{"compound": "V2CuAl", "space_group": "I4/mmm", "method": "r2SCAN meta-GGA", "Bader partial charge averaged over V sites [e]": 0.47, "Bader partial charge averaged over Cu sites [e]": -1.44, "Bader partial charge averaged over Al sites [e]": 0.49}